Simulation summary

Task: estimate the DFT-r2SCAN result for monoclinic CaY3Co in C2/m.
Answer: E_above_hull 63 meV atom⁻¹, cohesion energy 3.82 eV/atom, total DOS at the Fermi energy 0.65 per eV per atom, band-structure Sommerfeld coefficient γ_band 7.70 mJ/(mol K²) and crystallographic density Dx 3.99 g/cc